Calculated properties

[r2SCAN+rVV10] amorphous Hf55Si45 oxynitride with 8% N (remark: a learned potential made the glass): ρ = 6.282 g/cm3, E-modulus = 118.558 GPa, cation coordination number (mean) = 5.131, mean nearest-neighbour bond distance = 1.939 Å, energy of formation = -3.166 eV per atom
[r²SCAN] cubic La12Co6Bi (Im-3): mass density = 6.91 g/cm3
[r2SCAN+D3(BJ)] cubic VS2 (Pa-3): mass density = 3.792 g/cm3, average distance from each atom to its closest neighbor = 2.243 Å, cell length a = 5.863 Å, minimum V–neighbor distance d_min = 2.475 Å
[r²SCAN] a-Ni–Hf–Al (52 at.% Ni, 35 at.% Hf and 13 at.% Al) (remark: a learned potential made the glass): ρ = 10.848 g/cm3, energy of formation = -0.423 eV per atom
[r²SCAN] monoclinic Ga2O (P2_1/c): mass density = 5.09 g/cm3, energy relative to the most stable decomposition products = 52 meV atom⁻¹, cohesion energy = 3.97 eV per atom, DOS at the Fermi level = 0.07 per eV per atom; vs experimental value: Ga2O (phase not stated): density 4.77 g/cm³
[r²SCAN] orthorhombic CePdSn (Pnma): mass density = 8.51 g/cm3, energy relative to the most stable decomposition products = -86 meV atom⁻¹, cohesion energy = 4.71 eV per atom, DOS at the Fermi level = 0.84 per eV per atom
[r²SCAN] monoclinic Ta3Fe2Si (C2/m): mass density = 13.07 g/cm3, energy relative to the most stable decomposition products = 16 meV atom⁻¹, cohesion energy = 6.66 eV per atom, DOS at the Fermi level = 0.54 per eV per atom
[r²SCAN] monoclinic BaZn2(AsO4)2 (P2_1/c): mass density = 4.36 g/cm3, energy relative to the most stable decomposition products = -26 meV atom⁻¹, cohesion energy = 4.46 eV per atom